DFT results

According to DFT-r2SCAN, RhCa3N3 (P63/m) has a field gradient Vzz (N) of -5.25 ×10²¹ V/m², a field gradient's asymmetry (N) of 0.34, a quadrupole coupling size (N) of 2.59 MHz and a highest NQR line (N) of 2.16 MHz.
According to DFT-r2SCAN, InZn4Ba2Si3 (P-4m2) has a field gradient Vzz (Ba) of 5.01 ×10²¹ V/m², a field gradient's asymmetry (Ba) of 0.50, a quadrupole coupling size (Ba) of 28.6 MHz, a highest NQR line (Ba) of 14.9 MHz, a field gradient Vzz (In) of -18.4 ×10²¹ V/m² and a field gradient's asymmetry (In) of 0.00.
According to DFT-r2SCAN, CaPdZnSi2 (I-4m2) has a field gradient Vzz (Ca) of 0.51 ×10²¹ V/m², a field gradient's asymmetry (Ca) of 0.00, a quadrupole coupling size (Ca) of 0.499 MHz, a highest NQR line (Ca) of 0.107 MHz, a field gradient Vzz (Pd) of -1.41 ×10²¹ V/m² and a field gradient's asymmetry (Pd) of 0.00.
According to DFT-r2SCAN, Ac2CdRuO6 (P21/c) has a field gradient Vzz (Cd) of 2.79 ×10²¹ V/m², a field gradient's asymmetry (Cd) of 0.63, a field gradient Vzz (Ac) of -23.2 ×10²¹ V/m², a field gradient's asymmetry (Ac) of 0.31, a field gradient Vzz (Ru) of 17.0 ×10²¹ V/m² and a field gradient's asymmetry (Ru) of 0.67.
At the DFT-r2SCAN level, Al7Ni5La (Imm2) shows a field gradient Vzz (La) of 5.94 ×10²¹ V/m², a field gradient's asymmetry (La) of 0.24, a quadrupole coupling size (La) of 29.6 MHz and a highest NQR line (La) of 6.30 MHz.
According to DFT-r2SCAN, InAgMg2 (Pmm2) has a field gradient Vzz (Ag) of -0.65 ×10²¹ V/m², a field gradient's asymmetry (Ag) of 0.08, a field gradient Vzz (In) of 5.73 ×10²¹ V/m², a field gradient's asymmetry (In) of 0.23, a quadrupole coupling size (In) of 107 MHz and a highest NQR line (In) of 17.8 MHz.
At the r²SCAN+rVV10 level, WCu3Te4 (P-43m) shows a field gradient Vzz (Cu) of -2.21 ×10²¹ V/m², a field gradient's asymmetry (Cu) of 0.00, a quadrupole coupling size (Cu) of 11.8 MHz, a highest NQR line (Cu) of 5.88 MHz, a field gradient Vzz (W) of 0.00 ×10²¹ V/m² and a field gradient Vzz (Te) of -3.04 ×10²¹ V/m².
At the DFT-r2SCAN level, ZrHf3As2P2 (P3m1) shows a field gradient Vzz (Zr) of -2.68 ×10²¹ V/m², a field gradient's asymmetry (Zr) of 0.00, a quadrupole coupling size (Zr) of 11.4 MHz and a highest NQR line (Zr) of 3.43 MHz.
At the r²SCAN+rVV10 level, VFrP2S7 (C2) shows a field gradient Vzz (Fr) of 14.0 ×10²¹ V/m², a field gradient's asymmetry (Fr) of 0.55, a field gradient Vzz (V) of -7.38 ×10²¹ V/m², a field gradient's asymmetry (V) of 0.22, a quadrupole coupling size (V) of 9.28 MHz and a highest NQR line (V) of 1.98 MHz.
According to DFT-r2SCAN, ZnHf (Cmcm) has a field gradient Vzz (Hf) of -19.7 ×10²¹ V/m², a field gradient's asymmetry (Hf) of 0.05, a quadrupole coupling size (Hf) of 1602 MHz, a highest NQR line (Hf) of 343 MHz, a field gradient Vzz (Zn) of 6.73 ×10²¹ V/m² and a field gradient's asymmetry (Zn) of 0.03.
At the DFT-r2SCAN level, Zn2Au8Mg (C2/m) shows a field gradient Vzz (Mg) of -0.66 ×10²¹ V/m², a field gradient's asymmetry (Mg) of 0.49, a quadrupole coupling size (Mg) of 3.19 MHz, a highest NQR line (Mg) of 0.917 MHz, a field gradient Vzz (Zn) of 2.29 ×10²¹ V/m² and a field gradient's asymmetry (Zn) of 0.68.
According to r²SCAN+rVV10, C4N2S2BrCl (Pnma) has a field gradient Vzz (Br) of 81.1 ×10²¹ V/m², a field gradient's asymmetry (Br) of 0.05, a quadrupole coupling size (Br) of 605 MHz, a highest NQR line (Br) of 303 MHz, a field gradient Vzz (Cl) of 36.8 ×10²¹ V/m² and a field gradient's asymmetry (Cl) of 0.13.